Calculated properties

KNa2IrBr6 [R3] by r2SCAN with spin–orbit coupling => r2SCAN band gap with spin-orbit coupling 2.09 eV
Br4 I2 Rb2 Sn1 [No. 87] by r2SCAN with spin–orbit coupling => r2SCAN band gap with spin-orbit coupling 1.15 eV
Ag3 Cl6 Na2 Tl1 [No. 12] by r2SCAN with spin–orbit coupling => r2SCAN band gap with spin-orbit coupling 2.69 eV
Fr2TeCl4 [I4/mmm] by r2SCAN with spin–orbit coupling => r2SCAN band gap with spin-orbit coupling 2.53 eV